Simulation summary

Ti2Pd6Pt in C2/m by r2SCAN => energy above hull (E_hull) 63 meV/atom, cohesive energy (E_coh) 5.00 eV per atom, density of states at the Fermi energy 0.73 per eV per atom, unenhanced Sommerfeld coefficient γ 15.48 mJ/(mol K²), crystal density 11.5 g/cc, formation energy with SOC -0.586 eV per atom
CrNiPt2 in P4/mmm by r2SCAN => energy above hull (E_hull) 28 meV/atom, cohesive energy (E_coh) 5.16 eV per atom, density of states at the Fermi energy 0.75 per eV per atom, unenhanced Sommerfeld coefficient γ 7.04 mJ/(mol K²), crystal density 15.22 g/cc, formation energy with SOC -0.279 eV per atom
Sc2Co3Si in P63/mmc by r2SCAN => heat capacity at 50 K and constant volume 21.6 J/(mol K), heat capacity at 100 K and constant volume 75.0 J/(mol K), heat capacity at 200 K and constant volume 122.4 J/(mol K), heat capacity at 298 K and constant volume 136.2 J/(mol K), heat capacity at 600 K and constant volume 146.4 J/(mol K), heat capacity at 1000 K and constant volume 148.2 J/(mol K)
Zn2Sn2Sb3As in C2 by r2SCAN+rVV10 => heat capacity at 50 K and constant volume 80.0 J/(mol K), heat capacity at 100 K and constant volume 143.2 J/(mol K), heat capacity at 200 K and constant volume 181.6 J/(mol K), heat capacity at 298 K and constant volume 191.2 J/(mol K), heat capacity at 600 K and constant volume 197.6 J/(mol K), heat capacity at 1000 K and constant volume 198.4 J/(mol K)
CsRh2As2 in I4/mmm by r2SCAN => energy above hull (E_hull) 0.0 meV/atom, cohesive energy (E_coh) 4.19 eV per atom, density of states at the Fermi energy 0.29 per eV per atom, unenhanced Sommerfeld coefficient γ 3.40 mJ/(mol K²), crystal density 6.76 g/cc
ScZn4 in I4/mmm by r2SCAN => energy above hull (E_hull) 69 meV/atom, cohesive energy (E_coh) 2.22 eV per atom, density of states at the Fermi energy 0.49 per eV per atom, unenhanced Sommerfeld coefficient γ 5.75 mJ/(mol K²), crystal density 6.22 g/cc
U2Ru2Sn in P4/mbm by r2SCAN => energy above hull (E_hull) 14 meV/atom, cohesive energy (E_coh) 5.72 eV per atom, density of states at the Fermi energy 0.97 per eV per atom, unenhanced Sommerfeld coefficient γ 11.40 mJ/(mol K²), crystal density 13.1 g/cc, formation energy with SOC -0.416 eV per atom
Rh3CuGa2 in P-3m1 by PBEsol+DMFT => Sommerfeld coefficient 7.818 mJ/(mol K²)
non-crystalline ZrYOxNy (Zr:Y = 88:12, O:N = 77:23) by r2SCAN+rVV10 (remark: a learned potential made the glass) => phonon entropy Sph (T = 300 K) 2.30 k_B per atom, zero-point energy 67.3 meV/atom
LaScHfO5 in Fdd2 by PET-MAD, harmonic, on a structure that the potential relaxed and DFT didn't => MLIP ratio of the top to the bottom of the first phonon gap (1 if gapless) 1.03, vibrational zero-point energy calculated with a machine learning force field 61.0 meV/atom, harmonic lattice entropy at 298 K from ML force field phonons 163.2 J/(mol K)
GaOCl in Pmmn by r2SCAN+rVV10 => heat capacity at 50 K and constant volume 11.1 J/(mol K), heat capacity at 100 K and constant volume 29.7 J/(mol K), heat capacity at 200 K and constant volume 51.9 J/(mol K), heat capacity at 298 K and constant volume 61.8 J/(mol K), heat capacity at 600 K and constant volume 70.8 J/(mol K), heat capacity at 1000 K and constant volume 73.2 J/(mol K)
V2TaMoS8 in Imm2 by PBEsol+DMFT => Sommerfeld coefficient 31.26 mJ/(mol K²)
HfZr2Pd4As4 in Pm by r2SCAN => energy above hull (E_hull) 0.0 meV/atom, cohesive energy (E_coh) 5.05 eV per atom, density of states at the Fermi energy 0.10 per eV per atom, unenhanced Sommerfeld coefficient γ 2.6 mJ/(mol K²), crystal density 9.04 g/cc, formation energy with SOC -0.902 eV per atom
Ti2Nb in P21/m by r2SCAN => energy above hull (E_hull) 60 meV/atom, cohesive energy (E_coh) 5.21 eV per atom, density of states at the Fermi energy 1.17 per eV per atom, unenhanced Sommerfeld coefficient γ 8.25 mJ/(mol K²), crystal density 5.96 g/cc
Pd2Al3Sn in Pn-3m by PBEsol => coefficient of linear expansion at room temperature averaged over the three principal axes 10.43 ppm/°C, average Grüneisen parameter at room temperature 1.712, heat capacity at constant pressure (300 K) 143.04 J/(mol K), entropy at 298.15 K 189.12 J/(mol K)
Ni4N in Pm-3m, ε_biax = -0.8% in the (001) plane by PBEsol+DMFT => Sommerfeld coefficient 27.555 mJ/(mol K²)
Ag9Au2Sb in P4/mmm by r2SCAN => energy above hull (E_hull) 24 meV/atom, cohesive energy (E_coh) 2.95 eV per atom, density of states at the Fermi energy 0.29 per eV per atom, unenhanced Sommerfeld coefficient γ 8.2 mJ/(mol K²), crystal density 11.44 g/cc, formation energy with SOC -0.014 eV per atom
LiCaGaF6 in P-31c by r2SCAN => heat capacity at 50 K and constant volume 27.9 J/(mol K), heat capacity at 100 K and constant volume 81.0 J/(mol K), heat capacity at 200 K and constant volume 154.8 J/(mol K), heat capacity at 298 K and constant volume 186.3 J/(mol K), heat capacity at 600 K and constant volume 213.3 J/(mol K), heat capacity at 1000 K and constant volume 220.5 J/(mol K)
2H-GaP by PET-OMAD-S (machine-learned potential) => coefficient of linear expansion at room temperature averaged over the three principal axes 5.488 ppm/°C, average Grüneisen parameter at room temperature 0.707, heat capacity at constant pressure (300 K) 44.10 J/(mol K), entropy at 298.15 K 54.84 J/(mol K); vs experimental value: GaP (F-43m): Grüneisen parameter 0.76 (high-temperature value, thermal expansion), heat capacity 44.11 J/(mol K) (298.15 K); GaP (cubic, F-43m): standard entropy 52.3 J/(mol K) (298 K); GaP (zincblende, F-43m): linear thermal expansion coefficient 5.3 10⁻⁶/K (single crystal, 300 K, n-type, 1-8e16 cm-3)
La2PtSi2 in C2/m by r2SCAN => energy above hull (E_hull) 16 meV/atom, cohesive energy (E_coh) 5.64 eV per atom, density of states at the Fermi energy 0.44 per eV per atom, unenhanced Sommerfeld coefficient γ 5.20 mJ/(mol K²), crystal density 7.40 g/cc, formation energy with SOC -1.061 eV per atom
HfTiGe in P4/nmm, ε_biax = +1% in the (110) plane by PBEsol+DMFT => Sommerfeld coefficient 7.131 mJ/(mol K²)
Sr2RuH6 in Fm-3m by r2SCAN => heat capacity at 50 K and constant volume 28.8 J/(mol K), heat capacity at 100 K and constant volume 56.7 J/(mol K), heat capacity at 200 K and constant volume 84.6 J/(mol K), heat capacity at 298 K and constant volume 110.7 J/(mol K), heat capacity at 600 K and constant volume 165.6 J/(mol K), heat capacity at 1000 K and constant volume 197.1 J/(mol K)
Hf2Pt2Co2ZnGa in P-4m2 by PBEsol+DMFT => Sommerfeld coefficient 50.856 mJ/(mol K²)
TaCo2P2 in P-3m1 by PBEsol+DMFT => Sommerfeld coefficient 7.070 mJ/(mol K²)